Computed values

Calculations on CsPrP4O12 in P21 with r2SCAN yield an electron density of states mass of 0.57 m_e, an effective density of conduction states at 300 K of 1.1e+19 per cm³, a distance to the next conduction band of 0.61 eV, a hole mass of 20 m_e, a hole density of states mass of 22 m_e and an effective density of valence states at 300 K of 2.5e+21 per cm³.
With r2SCAN+U, we obtain for Mn5Fe(PO4)6 in P1 an electron density of states mass of 1.6 m_e, an effective density of conduction states at 300 K of 5e+19 per cm³, a distance to the next conduction band of its spin of 0.45 eV, a distance to the conduction bottom of the other spin of 0.40 eV, a hole mass of 4.2 m_e and a hole density of states mass of 4.4 m_e.